{"compound": "λ-Fe2W", "method": "DFT (r2SCAN)", "ω_max [cm-1]": 434, "mean phonon frequency [cm-1]": 207, "θD (from mean phonon frequency) [K]": 397, "largest phonon band gap [cm-1]": 8, "zero-point energy (ZPE) [meV/atom]": 38.5, "constant-volume specific heat capacity at 298 K [kJ/(kg K)]": 0.230}